Formula & Symmetry & Method & Result \\
\hline
C$_9$H$_{13}$NO$_3$S$_2$ & Pmn2$_1$ & r2SCAN+rVV10 & N 2p electron count per atom (filled states) 2.5; occupied N 2p band centre relative to the VBM -6.49 eV; S 3p electron count per atom (filled states) 2.9; occupied S 3p band centre relative to the VBM -3.13 eV \\
ErCrTeO$_6$ & P-31c & r2SCAN+U & Er 5d electron count per atom (filled states) 1.1; occupied Er 5d band centre relative to the VBM -3.90 eV; Cr 3d electron count per atom (filled states) 4.1; occupied Cr 3d band centre relative to the VBM -1.97 eV; Te 5s electron count per atom (filled states) 0.7; occupied Te 5s band centre relative to the VBM -9.99 eV \\
RbAg2MoBr8 & P-1 & r2SCAN+U+rVV10 & Br 4p electron count per atom (filled states) 5.4; centroid of the occupied Br 4p PDOS (E$_F$ = 0) -2.25 eV \\
AgAuNb$_2$S$_4$ & P-3m1 & r²SCAN & S 3p electron count per atom (filled states) 4.5; centroid of the occupied S 3p PDOS (E$_F$ = 0) -4.39 eV \\
CsYSiO4 & P21/m & r²SCAN & O 2p electron count per atom (filled states) 5.1; occupied O 2p band centre relative to the VBM -1.88 eV \\
AgPdO$_2$ & C2/m & r²SCAN & Ag 4d electron count per atom (filled states) 9.7; occupied Ag 4d band centre relative to the VBM -3.49 eV; Pd 4d electron count per atom (filled states) 8.2; occupied Pd 4d band centre relative to the VBM -3.27 eV; O 2p electron count per atom (filled states) 4.9; occupied O 2p band centre relative to the VBM -4.16 eV \\
Rb2NaYbBr6 & Fm-3m & r2SCAN+rVV10 & Rb 4p electron count per atom (filled states) 6.0; occupied Rb 4p band centre relative to the VBM -9.48 eV; Yb 5d electron count per atom (filled states) 2.0; Yb 4f electron count per atom (filled states) 13.2; occupied Yb 4f band centre relative to the VBM -1.68 eV; Br 4p electron count per atom (filled states) 5.5 \\
In6SbO12 & R-3 & r²SCAN & In 5s electron count per atom (filled states) 0.5; centroid of the occupied In 5s PDOS (E$_F$ = 0) -4.64 eV; In 5p electron count per atom (filled states) 0.7; centroid of the occupied In 5p PDOS (E$_F$ = 0) -2.87 eV; Sb 5s electron count per atom (filled states) 0.7; centroid of the occupied Sb 5s PDOS (E$_F$ = 0) -7.57 eV \\
C13H8BrI2NO & P-1 & r2SCAN+rVV10 & N 2p electron count per atom (filled states) 3.5; occupied N 2p band centre relative to the VBM -4.44 eV; I 5p electron count per atom (filled states) 4.9; occupied I 5p band centre relative to the VBM -1.93 eV; Br 4p electron count per atom (filled states) 5.0; occupied Br 4p band centre relative to the VBM -2.69 eV \\
InGa$_4$Sb$_5$ & R3m & r2SCAN+rVV10 & Sb 5s electron count per atom (filled states) 1.4; occupied Sb 5s band centre relative to the VBM -9.76 eV; Sb 5p electron count per atom (filled states) 3.4; occupied Sb 5p band centre relative to the VBM -3.08 eV \\
C$_5$H$_6$IN$_3$O$_2$ & P2$_1$2$_1$2$_1$ & r2SCAN+rVV10 & N 2p electron count per atom (filled states) 3.0; occupied N 2p band centre relative to the VBM -7.03 eV; I 5p electron count per atom (filled states) 5.7; occupied I 5p band centre relative to the VBM -0.27 eV \\
Sc$_3$Zr$_2$In & Pmc2$_1$ & r²SCAN & Sc 3d electron count per atom (filled states) 1.8; centroid of the occupied Sc 3d PDOS (E$_F$ = 0) -1.05 eV; Zr 4d electron count per atom (filled states) 3.2; centroid of the occupied Zr 4d PDOS (E$_F$ = 0) -1.12 eV; In 5s electron count per atom (filled states) 1.2; centroid of the occupied In 5s PDOS (E$_F$ = 0) -5.73 eV \\
Fe$_2$ScO$_2$(BO$_3$) & Pbam & r2SCAN+U & O 2p electron count per atom (filled states) 5.1; occupied O 2p band centre relative to the VBM -4.69 eV \\
Mn$_2$Ga$_5$ & P4/mbm & r²SCAN & Mn 3d electron count per atom (filled states) 5.8; centroid of the occupied Mn 3d PDOS (E$_F$ = 0) -2.40 eV; Ga 4s electron count per atom (filled states) 1.0; centroid of the occupied Ga 4s PDOS (E$_F$ = 0) -6.99 eV; Ga 4p electron count per atom (filled states) 2.2; centroid of the occupied Ga 4p PDOS (E$_F$ = 0) -4.21 eV \\
KLa$_2$CuS$_4$ & Cmcm & r2SCAN+rVV10 & K 3p electron count per atom (filled states) 6.0; occupied K 3p band centre relative to the VBM -13.42 eV; La 5d electron count per atom (filled states) 1.8; La 4f electron count per atom (filled states) 0.2; occupied La 4f band centre relative to the VBM -1.67 eV; Cu 3d electron count per atom (filled states) 9.7 \\
La$_2$Cu$_2$O$_2$TeS & P4mm & r²SCAN & La 5d electron count per atom (filled states) 1.3; occupied La 5d band centre relative to the VBM -4.20 eV; La 4f electron count per atom (filled states) 0.2; occupied La 4f band centre relative to the VBM -3.21 eV; Cu 3d electron count per atom (filled states) 9.8; occupied Cu 3d band centre relative to the VBM -2.38 eV \\
C$_{13}$H$_{15}$ClN$_2$O$_6$ & P2$_1$ & r2SCAN+rVV10 & N 2p electron count per atom (filled states) 2.8; occupied N 2p band centre relative to the VBM -6.09 eV; Cl 3p electron count per atom (filled states) 5.0; occupied Cl 3p band centre relative to the VBM -2.99 eV \\
C$_{10}$H$_{12}$FNO$_3$ & P2$_1$ & r2SCAN+rVV10 & C 2p electron count per atom (filled states) 2.7; occupied C 2p band centre relative to the VBM -4.51 eV; H 1s electron count per atom (filled states) 0.6; occupied H 1s band centre relative to the VBM -5.59 eV; O 2p electron count per atom (filled states) 4.7; occupied O 2p band centre relative to the VBM -2.99 eV \\
Sr$_2$In$_2$Bi$_3$ & C2/m & r2SCAN+rVV10 & In 5s electron count per atom (filled states) 1.4; centroid of the occupied In 5s PDOS (E$_F$ = 0) -5.25 eV; In 5p electron count per atom (filled states) 1.8; Bi 6s electron count per atom (filled states) 1.7; centroid of the occupied Bi 6s PDOS (E$_F$ = 0) -10.98 eV; Bi 6p electron count per atom (filled states) 3.9 \\
10H-lead(II) iodide & - & r2SCAN+rVV10 & Pb 6s electron count per atom (filled states) 2.0; occupied Pb 6s band centre relative to the VBM -6.91 eV; Pb 6p electron count per atom (filled states) 1.6; I 5p electron count per atom (filled states) 5.3; occupied I 5p band centre relative to the VBM -1.56 eV \\
Ba$_3$In$_4$Ge$_2$ & C2/m & r²SCAN & Ge 4s electron count per atom (filled states) 1.4; centroid of the occupied Ge 4s PDOS (E$_F$ = 0) -8.44 eV; Ge 4p electron count per atom (filled states) 3.3; centroid of the occupied Ge 4p PDOS (E$_F$ = 0) -2.25 eV \\
Hf$_4$Cu$_2$O & Fd-3m & r²SCAN & Hf 5d electron count per atom (filled states) 3.1; centroid of the occupied Hf 5d PDOS (E$_F$ = 0) -2.14 eV; Cu 3d electron count per atom (filled states) 9.6; centroid of the occupied Cu 3d PDOS (E$_F$ = 0) -3.60 eV; O 2p electron count per atom (filled states) 4.8; centroid of the occupied O 2p PDOS (E$_F$ = 0) -7.70 eV \\
CoCrSe$_4$ & P2/m & r2SCAN+rVV10 & Co 3d electron count per atom (filled states) 7.7; centroid of the occupied Co 3d PDOS (E$_F$ = 0) -1.75 eV; Cr 3d electron count per atom (filled states) 4.9; centroid of the occupied Cr 3d PDOS (E$_F$ = 0) -2.07 eV; Se 4p electron count per atom (filled states) 4.3; centroid of the occupied Se 4p PDOS (E$_F$ = 0) -3.09 eV \\
Mg$_2$Rh$_{12}$As$_7$ & P-6 & r²SCAN & Rh 4d electron count per atom (filled states) 8.3; centroid of the occupied Rh 4d PDOS (E$_F$ = 0) -2.88 eV; As 4s electron count per atom (filled states) 1.6; centroid of the occupied As 4s PDOS (E$_F$ = 0) -12.70 eV; As 4p electron count per atom (filled states) 3.5; centroid of the occupied As 4p PDOS (E$_F$ = 0) -5.26 eV \\
Pt$_3$In$_2$Bi & Cmcm & r²SCAN & Pt 5d electron count per atom (filled states) 9.0; centroid of the occupied Pt 5d PDOS (E$_F$ = 0) -3.33 eV; In 5s electron count per atom (filled states) 1.2; centroid of the occupied In 5s PDOS (E$_F$ = 0) -5.78 eV; In 5p electron count per atom (filled states) 1.9; centroid of the occupied In 5p PDOS (E$_F$ = 0) -3.63 eV \\
VGa12Al6 & R-3 & r²SCAN & Al 3p electron count per atom (filled states) 1.9; centroid of the occupied Al 3p PDOS (E$_F$ = 0) -4.49 eV \\
TiCoPtGa & F-43m & r²SCAN & Ti 3d electron count per atom (filled states) 2.9; centroid of the occupied Ti 3d PDOS (E$_F$ = 0) -2.73 eV; Co 3d electron count per atom (filled states) 7.8; centroid of the occupied Co 3d PDOS (E$_F$ = 0) -2.55 eV; Pt 5d electron count per atom (filled states) 8.9; centroid of the occupied Pt 5d PDOS (E$_F$ = 0) -4.69 eV \\
Tl$_2$U$_3$S$_8$ & C2/m & r2SCAN+rVV10 & S 3p electron count per atom (filled states) 4.4; centroid of the occupied S 3p PDOS (E$_F$ = 0) -2.80 eV \\
TlAgF4 & Cmmm & r²SCAN & Tl 6s electron count per atom (filled states) 0.7; occupied Tl 6s band centre relative to the VBM -6.75 eV; Tl 6p electron count per atom (filled states) 0.5; occupied Tl 6p band centre relative to the VBM -4.84 eV; Ag 4d electron count per atom (filled states) 9.9; occupied Ag 4d band centre relative to the VBM -0.81 eV \\
KNa$_5$Bi$_2$ & P3m1 & r2SCAN+rVV10 & K 3p electron count per atom (filled states) 6.0; occupied K 3p band centre relative to the VBM -14.57 eV; Bi 6s electron count per atom (filled states) 1.8; occupied Bi 6s band centre relative to the VBM -9.48 eV; Bi 6p electron count per atom (filled states) 4.7; occupied Bi 6p band centre relative to the VBM -0.85 eV \\
Nb5Ru10AlB4 & P4/m & r²SCAN & Nb 4d electron count per atom (filled states) 3.9; centroid of the occupied Nb 4d PDOS (E$_F$ = 0) -2.93 eV; Ru 4d electron count per atom (filled states) 7.2; centroid of the occupied Ru 4d PDOS (E$_F$ = 0) -3.04 eV; Al 3p electron count per atom (filled states) 2.2; centroid of the occupied Al 3p PDOS (E$_F$ = 0) -3.43 eV \\
CaGa7 & C2/m & r²SCAN & Ga 4s electron count per atom (filled states) 1.2; centroid of the occupied Ga 4s PDOS (E$_F$ = 0) -5.92 eV; Ga 4p electron count per atom (filled states) 2.0; centroid of the occupied Ga 4p PDOS (E$_F$ = 0) -3.94 eV \\